Simulation summary

- Ti3NbCo2 [P4/mmm]: DFT-PBEsol unit cell volume 84.35 Å³, number of atoms in the cell 6
- Nb3C2 [P6_3/mmc]: DFT-PBEsol unit cell volume 130.4 Å³, number of atoms in the cell 10
- CsHSe [P2_1/m]: BEEF-vdW unit cell volume (6 atoms) 222.0 Å³
- Na2BeCl4 [Fd-3m]: DFT-PBE unit cell volume (Z = 8) 1231 Å³
- Sr-åkermanite (distrontium magnesium disilicate): DFT-HSE06 unit cell volume (24 atoms) 333.7 Å³
- La2Pt3Si [Pmm2]: revTPSS unit cell volume (6 atoms) 130.7 Å³
- EuRhAsF [P4/nmm]: DFT-r2SCAN unit cell volume 140.7 Å³, number of formula units Z 2
- CsCu6 [P-3m1]: r2SCAN+rVV10 unit cell volume (Z = 4) 662.8 Å³
- Cs2MoO2F4 [Imm2]: r2SCAN+rVV10 unit cell volume 364.3 Å³, number of formula units Z 2, volume per atom 20.24 Å³
- sodium aluminum dioxide [Cm]: DFT-r2SCAN unit cell volume 884.9 Å³, number of atoms in the cell 72, volume per atom 12.29 Å³
- Zr2CrAu [Fm-3m]: DFT-PBEsol unit cell volume (16 atoms) 284.6 Å³
- SrSiS3 [R3m]: rev-vdW-DF2 unit cell volume (hexagonal axes) 312.2 Å³, number of formula units Z 3
- Au2WSiTe5 [P-1]: r2SCAN+rVV10 unit cell volume (Z = 8) 1932 Å³
- cristobalite-type boron orthophosphate: DFT-PBEsol unit cell volume (Z = 2) 127.7 Å³, volume per atom 10.65 Å³
- magnesium silicon nitride [P-6m2]: PBEsol+D3(BJ) unit cell volume (4 atoms) 50.18 Å³
- C2HCl5 [Pnma]: r2SCAN+D3(BJ) unit cell volume 678.4 Å³, number of atoms in the cell 32, volume per atom 21.20 Å³
- In2SiGeO7 [P2_1]: MACE-MPA-0+D3(BJ) (machine-learned potential) unit cell volume (Z = 2) 277.7 Å³
- MoVTe4 [P-6m2]: rev-vdW-DF2 unit cell volume 151.1 Å³, number of atoms in the cell 6, volume per atom 25.18 Å³
- LaIrGa [P4/nmm]: DFT-PBE unit cell volume 136.7 Å³, number of formula units Z 2, volume per atom 22.78 Å³
- GeSnO4 [Cmmm]: r2SCAN+rVV10 unit cell volume 127.7 Å³, number of atoms in the cell 12
- NiFe2V4B7N7Br6Cl8 [P1]: r2SCAN+rVV10 unit cell volume 610.8 Å³, number of atoms in the cell 35
- Nb4NiInC2 [P-6m2]: r2SCAN+rVV10 unit cell volume 115.6 Å³, number of formula units Z 1
- NaSc6N2 [P3]: DFT-r2SCAN unit cell volume 1109 Å³, number of formula units Z 6
- Pd6Sn2As [P-62m]: DFT-r2SCAN unit cell volume (9 atoms) 148.9 Å³
- NaLiTaNbO6 [R3]: SevenNet-0 (machine-learned potential) unit cell volume (hexagonal axes) 354.4 Å³, number of atoms in the cell 30
- Fe32Ga4Al7Si21 [R3m]: DFT-r2SCAN unit cell volume (hexagonal axes) 2028 Å³, number of atoms in the cell 192
- Ga3AlN4 [Pm]: DFT-r2SCAN unit cell volume (8 atoms) 89.28 Å³
- AlTiSe3 [P63/mmc]: r2SCAN+rVV10 unit cell volume 449.4 Å³, number of atoms in the cell 20
- BaAl2Te4 [P4/nbm]: DFT-r2SCAN unit cell volume (Z = 2) 504.7 Å³
- Co2Nb9S6 [P-62m]: DFT-r2SCAN unit cell volume (17 atoms) 309.9 Å³, volume per atom 18.23 Å³
- calcite CaCO3 [R-3c]: DFT (LDA) unit cell volume (hexagonal axes) 348.3 Å³, number of formula units Z 6, volume per atom 11.61 Å³
- InAlO3 [R3c]: DFT-PBE unit cell volume (hexagonal axes, 30 atoms) 318.1 Å³